| Formula | Space group | System | Method | Remark | Result |
|---|---|---|---|---|---|
| AlSiO3 | #162 | H_i center, in the growth regime where the defect forms most readily | r2SCAN with HSE06 band edges | - | formation energy E_f of the defect with charge +1 for a Fermi level at the top of the valence band -0.75 eV; formation energy E_f of the defect with charge 0 for a Fermi level at the top of the valence band 3.24 eV; formation energy E_f of the defect with charge -1 for a Fermi level at the top of the valence band 6.61 eV; formation energy E_f of the defect with charge -2 for a Fermi level at the top of the valence band 13.44 eV; formation energy E_f of the defect with charge -3 for a Fermi level at the top of the valence band 20.65 eV |
| Bi10Mo3O24 | C2 | Mo on Bi's site, site 4c at 0.24 0.48 0.81, in the growth that favours it most | r2SCAN with HSE06 band edges | From another starting structure this defect rearranged the whole cell, so a lower form exists, its energies are upper limits, and its levels may be wrong | formation energy E_f of the defect with charge +3 for a Fermi level at the top of the valence band -5.71 eV; formation energy E_f of the defect with charge +2 for a Fermi level at the top of the valence band -3.12 eV; formation energy E_f of the defect with charge +1 for a Fermi level at the top of the valence band -0.02 eV; formation energy E_f of the defect with charge 0 for a Fermi level at the top of the valence band 2.48 eV; formation energy E_f of the defect with charge -1 for a Fermi level at the top of the valence band 5.69 eV; formation energy E_f of the defect with charge -2 for a Fermi level at the top of the valence band 9.12 eV |
| CuAu-I InAlAs2 | - | As_In center, in the growth regime where the defect forms most readily | r2SCAN+rVV10 with HSE06 band edges | further charges may be stable | formation energy E_f of the defect with charge +2 for a Fermi level at the top of the valence band 0.34 eV; formation energy E_f of the defect with charge +1 for a Fermi level at the top of the valence band 0.63 eV; formation energy E_f of the defect with charge 0 for a Fermi level at the top of the valence band 1.34 eV |
| Sr2GaTaO6 | I4/m | Ga vacancy, in the growth that favours it most | r2SCAN with HSE06 band edges | - | formation energy E_f of the defect with charge +1 for a Fermi level at the top of the valence band 4.19 eV; formation energy E_f of the defect with charge 0 for a Fermi level at the top of the valence band 5.71 eV; formation energy E_f of the defect with charge -1 for a Fermi level at the top of the valence band 7.51 eV; formation energy E_f of the defect with charge -3 for a Fermi level at the top of the valence band 9.11 eV |